| Compound | Symmetry | Theory | Result |
|---|---|---|---|
| La8Co2Pt3 | C2/m | r2SCAN meta-GGA | unit-cell volume (Z = 2) 811.5 Å³ |
| Na5RuO4 | No. 12 | r2SCAN meta-GGA | conventional cell volume 285.0 Å³; number of formula units Z 2 |
| Zr5Zn4In | No. 123 | r2SCAN meta-GGA | volume of the conventional unit cell (10 atoms) 190.9 Å³ |
| Zr4GeAlC2 | No. 187 | SevenNet-l3i5 (machine-learned potential) | unit-cell volume 137.4 Å³; number of formula units Z 1 |
| NCl5 | R3m | r2SCAN+D3 | unit cell volume (hexagonal axes) 459.4 Å³; number of formula units Z 3 |
| RhPtSn | P63/mmc | r2SCAN meta-GGA | unit cell volume 97.86 Å³; number of formula units Z 2; volume per atom 16.31 Å³ |
| CaCTeO5 | No. 61 | r2SCAN meta-GGA | cell volume V 821.1 Å³; number of formula units Z 8 |
| CuZnAs | No. 186 | r2SCAN meta-GGA | conventional cell volume 106.6 Å³; number of atoms in the cell 6 |